Calculated properties

## Rb₂AuH (space group Cmcm)
r2SCAN+rVV10 results
nearest neighbours (Rb–H): 2.87 Å
nearest neighbours (Au–Au): 2.88 Å

## Sc₄AuC₃ (space group P6₃/mmc)
r2SCAN results
nearest neighbours (Sc–C): 2.20 Å
nearest neighbours (Sc–Au): 2.97 Å